Mg5NiPd4 intermetallic in P4/mmm; DFT-r2SCAN (remark: metallic, and in good metals electrons carry most of the heat); B/G: 2.49; longitudinal wave velocity: 4.91 km s⁻¹; S-wave velocity VS: 2.51 km s⁻¹; average sound velocity: 2.81 km s⁻¹; Debye temperature: 338 K; lower limit of lattice thermal conductivity: 0.90 W m-1 K-1
3R-silver cobaltite; r2SCAN+U; principal component of the electric field gradient at the oxygen site: 2.39 ×10²¹ V/m²; EFG asymmetry (O): 0.00; O NQCC (absolute value): 1.48 MHz; position of the highest-frequency peak in the oxygen NQR spectrum: 0.444 MHz
Mg2ZnGa9 intermetallic in P4/mmm, Sn substituting for Ga (site 3 of 4), sublattice concentration 1/18; HISS; D(E) averaged from about 0.4 eV below to about 0.4 eV above EF: 0.282 states/eV per atom
orthorhombic UB2C; DFT-r2SCAN (remark: metallic, and in good metals electrons carry most of the heat); B/G: 1.19; longitudinal wave velocity: 6.16 km s⁻¹; S-wave velocity VS: 3.88 km s⁻¹; average sound velocity: 4.27 km s⁻¹; Debye temperature: 570 K; lower limit of lattice thermal conductivity: 1.6 W m-1 K-1